DFT (LDA) predicts that CrFe$_3$Te$_4$ in P-43m, cubic (remark: doubtful: it includes the strain energy of another functional's geometry) has a formation energy per atom of 0.34 eV per atom.

DFT-r2SCAN predicts that O$_4$Sr$_2$Zr in Pbam, orthorhombic has a formation energy per atom of -3.39 eV per atom.

DFT-HSE06 gives Zr2CoSi2 in Immm a formation energy per atom of -0.82 eV per atom.

DFT-PBEsol predicts that O$_2$S$_7$W$_3$ in Cmmm, orthorhombic has a formation energy per atom of -0.32 eV per atom.

DFT-r2SCAN gives Mg2ZnAl2 in P4/mbm a formation energy per atom of 0.04 eV per atom.

DFT-PBEsol predicts that ordered Cd$_{0.8}$Hg$_{0.2}$Se$_{0.2}$Te$_{0.8}$ in I-4, tetragonal has a formation energy per atom of -0.36 eV per atom.

DFT-PBEsol predicts that Ag$_2$Se$_3$Si in Cmc2$_1$, orthorhombic has a formation energy per atom of -0.22 eV per atom.

r2SCAN+rVV10 predicts that ordered Zr$_{0.25}$Ti$_{0.75}$Te$_2$ in R-3m, rhombohedral has a formation energy per atom of -0.86 eV per atom.